crystal	symmetry	case	method	surface oxygen vacancy formation energy [eV]
MgBa₂PoO₆	Fm-3m	element: O	r²SCAN	0.06